With diffusion Monte Carlo, we obtain for beta-MoMgO$_4$ (on the r2SCAN structure) a cohesive energy of 5.42 eV per atom.